[r2SCAN] La2Pd4GaGe3 in P-4m2: elastic tensor component C11 = 171 GPa, elastic tensor component C12 = 65.4 GPa, elastic tensor component C13 = 105 GPa, elastic tensor component C33 = 152 GPa, elastic tensor component C44 = 48.7 GPa, elastic tensor component C66 = 20.5 GPa
[r2SCAN] brannerite-type cadmium metavanadate: elastic tensor component C44 = 49.9 GPa, elastic tensor component C55 = 41.7 GPa, elastic tensor component C66 = 56.6 GPa, elastic tensor component C15 = -7.2 GPa, elastic tensor component C25 = -22.2 GPa, elastic tensor component C35 = -29.7 GPa
[r2SCAN] monoclinic potassium yttrium carbonate (KY(CO3)2) in C2/c, monoclinic: elastic tensor component C46 = 4.8 GPa
[r2SCAN] orthorhombic B4ErV in Pbam, orthorhombic: elastic tensor component C44 = 227 GPa, elastic tensor component C55 = 223 GPa, elastic tensor component C66 = 238 GPa
[r2SCAN+rVV10] triclinic C13H7CdNO5 in P-1, triclinic: elastic tensor component C11 = 51.6 GPa, elastic tensor component C12 = 33.2 GPa, elastic tensor component C13 = 30.6 GPa, elastic tensor component C22 = 45.1 GPa, elastic tensor component C23 = 36.0 GPa, elastic tensor component C33 = 44.5 GPa
[r2SCAN] tetragonal ordered BeGe0.5Si0.5N2 in I-4, tetragonal: elastic tensor component C16 = -1.5 GPa
[r2SCAN] orthorhombic Ag2AlS4Sr in I222, orthorhombic: elastic tensor component C11 = 119 GPa, elastic tensor component C12 = 53.9 GPa, elastic tensor component C13 = 39.5 GPa, elastic tensor component C22 = 98.1 GPa, elastic tensor component C23 = 34.2 GPa, elastic tensor component C33 = 69.4 GPa
[r2SCAN] tetragonal Cu3LaO6Sr2 in P4/mmm, tetragonal: elastic tensor component C11 = 223 GPa, elastic tensor component C12 = 91.7 GPa, elastic tensor component C13 = 54.9 GPa, elastic tensor component C33 = 193 GPa, elastic tensor component C44 = 21.0 GPa, elastic tensor component C66 = 70.6 GPa
[r2SCAN] monoclinic C6NbSc3Ta2 in C2/m, monoclinic: elastic tensor component C46 = 14.1 GPa
[r2SCAN] tetragonal ordered LaRhGe0.5Si0.5 in P4mm, tetragonal: elastic tensor component C11 = 146 GPa, elastic tensor component C12 = 61.6 GPa, elastic tensor component C13 = 45.2 GPa, elastic tensor component C33 = 47.1 GPa, elastic tensor component C44 = 28.1 GPa, elastic tensor component C66 = 91.5 GPa
[r2SCAN+rVV10] tetragonal lead monoxide: elastic tensor component C11 = 75.8 GPa, elastic tensor component C12 = 75.1 GPa, elastic tensor component C13 = 18.9 GPa, elastic tensor component C33 = 23.5 GPa, elastic tensor component C44 = 21.4 GPa, elastic tensor component C66 = 64.6 GPa
[r2SCAN] AgZnAsS3 in Cc: elastic tensor component C44 = 19.1 GPa, elastic tensor component C55 = 18.5 GPa, elastic tensor component C66 = 29.4 GPa, elastic tensor component C15 = 2.6 GPa, elastic tensor component C25 = -7.1 GPa, elastic tensor component C35 = -8.3 GPa
[r2SCAN] triclinic BiHO12P4 in P-1, triclinic: elastic tensor component C45 = -3.2 GPa, elastic tensor component C46 = 0.8 GPa, elastic tensor component C56 = -8.1 GPa
[r2SCAN] monoclinic Hf5N5O2 in C2/m, monoclinic: elastic tensor component C11 = 493 GPa, elastic tensor component C12 = 134 GPa, elastic tensor component C13 = 163 GPa, elastic tensor component C22 = 569 GPa, elastic tensor component C23 = 124 GPa, elastic tensor component C33 = 410 GPa
[r2SCAN+rVV10] cubic Bi3Sr4 in I-43d, cubic: elastic tensor component C11 = 66.0 GPa, elastic tensor component C12 = 16.6 GPa, elastic tensor component C44 = 12.4 GPa
[r2SCAN] Cu2V2O7 in C2/m: elastic tensor component C11 = 26.6 GPa, elastic tensor component C12 = 19.0 GPa, elastic tensor component C13 = 36.3 GPa, elastic tensor component C22 = 189 GPa, elastic tensor component C23 = 85.3 GPa, elastic tensor component C33 = 152 GPa
[r2SCAN] orthorhombic NbW in Cmmm, orthorhombic: elastic tensor component C11 = 391 GPa, elastic tensor component C12 = 171 GPa, elastic tensor component C13 = 169 GPa, elastic tensor component C22 = 340 GPa, elastic tensor component C23 = 222 GPa, elastic tensor component C33 = 339 GPa
[r2SCAN+U] monoclinic Ca2CoO6Sb in P2_1/c, monoclinic: elastic tensor component C44 = 99.2 GPa, elastic tensor component C55 = 78.3 GPa, elastic tensor component C66 = -53.3 GPa, elastic tensor component C15 = -1.5 GPa, elastic tensor component C25 = -1.0 GPa, elastic tensor component C35 = 0.9 GPa
[r2SCAN+rVV10] orthorhombic BaEr2Se4 in Pnma, orthorhombic: elastic tensor component C11 = 95.6 GPa, elastic tensor component C12 = 32.8 GPa, elastic tensor component C13 = 37.5 GPa, elastic tensor component C22 = 108 GPa, elastic tensor component C23 = 44.2 GPa, elastic tensor component C33 = 105 GPa
[r2SCAN+rVV10] monoclinic CuNiS4 in C2/c, monoclinic: elastic tensor component C44 = 4.3 GPa, elastic tensor component C55 = 72.2 GPa, elastic tensor component C66 = 14.8 GPa, elastic tensor component C15 = 18.7 GPa, elastic tensor component C25 = 4.5 GPa, elastic tensor component C35 = 10.3 GPa
[r2SCAN+rVV10] tetragonal La4Se5Sr in I4/mmm, tetragonal: elastic tensor component C11 = 116 GPa, elastic tensor component C12 = 75.3 GPa, elastic tensor component C13 = 19.4 GPa, elastic tensor component C33 = 163 GPa, elastic tensor component C44 = 18.7 GPa, elastic tensor component C66 = 78.9 GPa
[r2SCAN] orthorhombic Al2BaSn2Sr2 in Immm, orthorhombic: elastic tensor component C11 = 91.1 GPa, elastic tensor component C12 = 14.8 GPa, elastic tensor component C13 = 19.1 GPa, elastic tensor component C22 = 66.2 GPa, elastic tensor component C23 = 20.4 GPa, elastic tensor component C33 = 81.5 GPa
[r2SCAN] orthorhombic Al4IrLa2Rh in Amm2, orthorhombic: elastic tensor component C44 = 19.8 GPa, elastic tensor component C55 = 44.6 GPa, elastic tensor component C66 = 74.8 GPa
[r2SCAN] trigonal HfInO6Ta in P-31c, trigonal: elastic tensor component C11 = 354 GPa, elastic tensor component C12 = 162 GPa, elastic tensor component C13 = 115 GPa, elastic tensor component C33 = 202 GPa, elastic tensor component C44 = 78.5 GPa, elastic tensor component C15 = -3.5 GPa